DFT results

Mn2TaSe6 (space group C2/m) | r²SCAN+rVV10 | layer net moment: 6.87 μB per formula unit | layer thickness between outermost nuclei: 3.07 Å | layer spacing in the crystal: 5.96 Å | shortest contact between layers: 3.52 Å
Ti2VTe4 (space group C2/m) | r²SCAN+rVV10 | magnetisation: 0.068 T | spin polarisation at Fermi level: -89 %